Simulation summary

We ran r2SCAN on HfZr8Os3B12 (space group Pmmm) and found that its volumetric mass density is 9.21 g/cm³, its formation energy ΔEcp relative to the most competing phases is 39 meV per atom, its E_coh is 7.20 eV/atom and its N(EF) is 0.16 per eV per atom.
We ran SOGGA on SrNi2Ge (space group R-3m) (remark: doubtful: it includes the strain energy of another functional's geometry) and found that its formation enthalpy is -0.42 eV/atom.
We ran r²SCAN with HSE06 band edges on a P antisite on the Zn site in chalcopyrite ZnSnP2 (space group I-42d) (in the growth that favours it most) and found that its formation energy with the Fermi level at midgap is 2.16 eV.
When the cubic strontium fluoride (111)/rhombohedral sodium yttrium sulfide (0001) interface is calculated with r²SCAN+rVV10, the work of separation per unit area is 0.433 J m-2, the d_min (film–substrate) is 2.37 Å and the interface dipole is 0.943 eV.
We ran r²SCAN+rVV10 on the tungsten(110) (Im-3m)/cubic SiGe(110) interface (remark: this method failed a lab check: work of separation) and found that its work of separation per unit area is 3.91 J m-2.
When Y4Cu5As8 (space group Amm2) is calculated with r2SCAN, the avg. Bader vol. (Y) is 15.2 Å3, the avg. Bader vol. (Cu) is 13.2 Å3 and the avg. Bader vol. (As) is 23.1 Å3.
We ran r²SCAN+U+rVV10 on Ag5MnCl8 (space group I-4) and found that its Vzz(Mn) is 7.31 ×10²¹ V/m², its ηQ(Mn) is 0.00, its absolute value of the nuclear quadrupole coupling constant of manganese is 58.4 MHz and its maximum manganese nuclear quadrupole resonance (NQR) frequency is 17.5 MHz.
We ran r²SCAN+rVV10 shifted to the HSE06 gap on C13H14Cl2N4OZn (space group P2/c) and found that its absorption threshold for vertical transitions at α = 1 μm⁻¹ is 4.63 eV, its calculated absorption edge offset above Eg is 0.02 eV, its absorption threshold for vertical transitions at α = 10 μm⁻¹ is 4.77 eV, its direct optical absorption coefficient α at λ = 589 nm is 0.00 per μm and its ideal solar cell efficiency η (thickness L = 0.5 μm, direct absorption) is 0.0 %.
When Mg2GeI6 (space group P-31m) (at 300 K) is calculated with r²SCAN+rVV10, the cubic-to-harmonic force ratio in percent at classical thermal displacements is 23, the Γ_4ph as a percentage of Γ_total for heat-carrying phonons is 9 and the percentage of κ_lat carried by phonon coherences is 8.
We ran r2SCAN on Cu4AuZn5 (space group P4/mmm) and found that its bulk modulus B0 is 135 GPa.
We ran r2SCAN on amorphous Al73Si14Y13 oxide (remark: a learned potential made the glass) and found that its static k value is 8.831.
We ran r²SCAN+rVV10 on Ba4Se2IBr (space group P2/m) and found that its width of the hyperbolic frequency range is 0.00 eV and its ⟨ε2^inter⟩ (800–2500 nm) is 2.5.
We ran r2SCAN on Sc2Co3Rh (space group P63/mmc) and found that its elastic shear modulus is 52.5 GPa, its Young's modulus is 141 GPa, its Poisson's ratio is 0.34, its volumetric mass density is 7.13 g/cm³, its bulk modulus is 147 GPa and its elastic anisotropy (universal index) is 0.27.
When CsKAs2P (space group Fmmm) is calculated with r²SCAN+rVV10, the electron DOS effective mass is 0.97 m0, the effective density of states at the conduction band edge at 300 K is 2.4e+19 cm⁻³, the energy difference between the first and second conduction bands is 0.18 eV, the effective mass of a hole (m*h) is 0.57 m0, the hole DOS effective mass is 0.57 m0 and the Nv at 300 K is 1.1e+19 cm⁻³.
We ran r2SCAN on K2LiCdF6 (space group Fm-3m) and found that its wavelength of the reflectance dip is 650 nm and its reflectivity at the dip is 1 %.
When AgPbPuCl6 (space group P42nm) is calculated with r²SCAN+U, the Vzz(Ag) is -0.83 ×10²¹ V/m², the ηQ(Ag) is 0.25, the Vzz(Pb) is 5.56 ×10²¹ V/m² and the ηQ(Pb) is 0.54.